{"compound": "V3C", "space_group": "Pmmn", "method": "r2SCAN", "ratio of absorption cross-section to particle volume for a small sphere suspended in water at wavelengths of 400 to 700 nm [μm²/μm³]": 10, "ratio of absorption cross-section to particle volume for a small sphere suspended in water at wavelengths of 700 to 1350 nm [μm²/μm³]": 3.7}
{"compound": "Ni9Mn2Cr", "space_group": "P4/mmm", "method": "r2SCAN", "ratio of absorption cross-section to particle volume for a small sphere suspended in water at wavelengths of 400 to 700 nm [μm²/μm³]": 9.9, "ratio of absorption cross-section to particle volume for a small sphere suspended in water at wavelengths of 700 to 1350 nm [μm²/μm³]": 5.0}
{"compound": "In2Sr", "space_group": "Imma", "method": "r2SCAN", "ratio of absorption cross-section to particle volume for a small sphere suspended in water at wavelengths of 400 to 700 nm [μm²/μm³]": 11, "ratio of absorption cross-section to particle volume for a small sphere suspended in water at wavelengths of 700 to 1350 nm [μm²/μm³]": 4.0}
{"compound": "SrNiRuGa2", "space_group": "I-4m2", "method": "r2SCAN", "ratio of absorption cross-section to particle volume for a small sphere suspended in water at wavelengths of 400 to 700 nm [μm²/μm³]": 20, "ratio of absorption cross-section to particle volume for a small sphere suspended in water at wavelengths of 700 to 1350 nm [μm²/μm³]": 5.1}
{"compound": "Sc3TaN4", "space_group": "Cmmm", "method": "r2SCAN", "ratio of absorption cross-section to particle volume for a small sphere suspended in water at wavelengths of 400 to 700 nm [μm²/μm³]": 36, "ratio of absorption cross-section to particle volume for a small sphere suspended in water at wavelengths of 700 to 1350 nm [μm²/μm³]": 6.2}
{"compound": "Y8Si3PTe4", "space_group": "R-3m", "method": "r²SCAN+rVV10", "ratio of absorption cross-section to particle volume for a small sphere suspended in water at wavelengths of 400 to 700 nm [μm²/μm³]": 14, "ratio of absorption cross-section to particle volume for a small sphere suspended in water at wavelengths of 700 to 1350 nm [μm²/μm³]": 4.7}
{"compound": "Ta2MoCr", "space_group": "P4/mmm", "method": "r2SCAN", "ratio of absorption cross-section to particle volume for a small sphere suspended in water at wavelengths of 400 to 700 nm [μm²/μm³]": 11, "ratio of absorption cross-section to particle volume for a small sphere suspended in water at wavelengths of 700 to 1350 nm [μm²/μm³]": 5.1}
{"compound": "Ta2S8At", "space_group": "I422", "method": "r²SCAN+rVV10", "ratio of absorption cross-section to particle volume for a small sphere suspended in water at wavelengths of 400 to 700 nm [μm²/μm³]": 9.1, "ratio of absorption cross-section to particle volume for a small sphere suspended in water at wavelengths of 700 to 1350 nm [μm²/μm³]": 7.4}
{"compound": "PaPt3", "space_group": "P63/mmc", "method": "r2SCAN", "ratio of absorption cross-section to particle volume for a small sphere suspended in water at wavelengths of 400 to 700 nm [μm²/μm³]": 9.0, "ratio of absorption cross-section to particle volume for a small sphere suspended in water at wavelengths of 700 to 1350 nm [μm²/μm³]": 3.1}
{"compound": "SnGa2Mg3", "space_group": "P4/mmm", "method": "r2SCAN", "ratio of absorption cross-section to particle volume for a small sphere suspended in water at wavelengths of 400 to 700 nm [μm²/μm³]": 10, "ratio of absorption cross-section to particle volume for a small sphere suspended in water at wavelengths of 700 to 1350 nm [μm²/μm³]": 1.7}
{"compound": "Y3Au4Ga7", "space_group": "C2/m", "method": "r2SCAN", "ratio of absorption cross-section to particle volume for a small sphere suspended in water at wavelengths of 400 to 700 nm [μm²/μm³]": 16, "ratio of absorption cross-section to particle volume for a small sphere suspended in water at wavelengths of 700 to 1350 nm [μm²/μm³]": 3.5}
{"compound": "Au2Fe", "space_group": "I4/mmm", "method": "r2SCAN", "ratio of absorption cross-section to particle volume for a small sphere suspended in water at wavelengths of 400 to 700 nm [μm²/μm³]": 19, "ratio of absorption cross-section to particle volume for a small sphere suspended in water at wavelengths of 700 to 1350 nm [μm²/μm³]": 3.9}
{"compound": "In3CoY4", "space_group": "P4/mmm", "method": "r2SCAN", "ratio of absorption cross-section to particle volume for a small sphere suspended in water at wavelengths of 400 to 700 nm [μm²/μm³]": 14, "ratio of absorption cross-section to particle volume for a small sphere suspended in water at wavelengths of 700 to 1350 nm [μm²/μm³]": 5.6}
{"compound": "CuPd2Mg8", "space_group": "C2/m", "method": "r2SCAN", "ratio of absorption cross-section to particle volume for a small sphere suspended in water at wavelengths of 400 to 700 nm [μm²/μm³]": 17, "ratio of absorption cross-section to particle volume for a small sphere suspended in water at wavelengths of 700 to 1350 nm [μm²/μm³]": 2.5}
{"compound": "Yb2CdGe2", "space_group": "P4/mbm", "method": "r2SCAN", "ratio of absorption cross-section to particle volume for a small sphere suspended in water at wavelengths of 400 to 700 nm [μm²/μm³]": 16, "ratio of absorption cross-section to particle volume for a small sphere suspended in water at wavelengths of 700 to 1350 nm [μm²/μm³]": 7.7}
{"compound": "Zn4Y2CaSi4", "space_group": "Immm", "method": "r2SCAN", "ratio of absorption cross-section to particle volume for a small sphere suspended in water at wavelengths of 400 to 700 nm [μm²/μm³]": 12, "ratio of absorption cross-section to particle volume for a small sphere suspended in water at wavelengths of 700 to 1350 nm [μm²/μm³]": 5.0}
{"compound": "V6Si5", "space_group": "Ibam", "method": "r2SCAN", "ratio of absorption cross-section to particle volume for a small sphere suspended in water at wavelengths of 400 to 700 nm [μm²/μm³]": 14, "ratio of absorption cross-section to particle volume for a small sphere suspended in water at wavelengths of 700 to 1350 nm [μm²/μm³]": 4.8}
{"compound": "NiY2Ge3", "space_group": "Pmm2", "method": "r2SCAN", "ratio of absorption cross-section to particle volume for a small sphere suspended in water at wavelengths of 400 to 700 nm [μm²/μm³]": 15, "ratio of absorption cross-section to particle volume for a small sphere suspended in water at wavelengths of 700 to 1350 nm [μm²/μm³]": 4.9}
{"compound": "MgAu8In2", "space_group": "C2/m", "method": "r2SCAN", "ratio of absorption cross-section to particle volume for a small sphere suspended in water at wavelengths of 400 to 700 nm [μm²/μm³]": 18, "ratio of absorption cross-section to particle volume for a small sphere suspended in water at wavelengths of 700 to 1350 nm [μm²/μm³]": 2.4}
{"compound": "Ga4PdSc", "space_group": "Cmcm", "method": "r2SCAN", "ratio of absorption cross-section to particle volume for a small sphere suspended in water at wavelengths of 400 to 700 nm [μm²/μm³]": 11, "ratio of absorption cross-section to particle volume for a small sphere suspended in water at wavelengths of 700 to 1350 nm [μm²/μm³]": 3.7}
{"compound": "Ta2YbB6", "space_group": "P6/mmm", "method": "r2SCAN", "ratio of absorption cross-section to particle volume for a small sphere suspended in water at wavelengths of 400 to 700 nm [μm²/μm³]": 13, "ratio of absorption cross-section to particle volume for a small sphere suspended in water at wavelengths of 700 to 1350 nm [μm²/μm³]": 4.9}
{"compound": "InY3O", "space_group": "P4/nmm", "method": "r2SCAN", "ratio of absorption cross-section to particle volume for a small sphere suspended in water at wavelengths of 400 to 700 nm [μm²/μm³]": 23, "ratio of absorption cross-section to particle volume for a small sphere suspended in water at wavelengths of 700 to 1350 nm [μm²/μm³]": 5.1}
{"compound": "Zn2AuCa5", "space_group": "I4/mcm", "method": "r2SCAN", "ratio of absorption cross-section to particle volume for a small sphere suspended in water at wavelengths of 400 to 700 nm [μm²/μm³]": 49, "ratio of absorption cross-section to particle volume for a small sphere suspended in water at wavelengths of 700 to 1350 nm [μm²/μm³]": 5.1}
{"compound": "Nb2NiB3", "space_group": "Fmmm", "method": "r2SCAN", "ratio of absorption cross-section to particle volume for a small sphere suspended in water at wavelengths of 400 to 700 nm [μm²/μm³]": 11, "ratio of absorption cross-section to particle volume for a small sphere suspended in water at wavelengths of 700 to 1350 nm [μm²/μm³]": 5.3}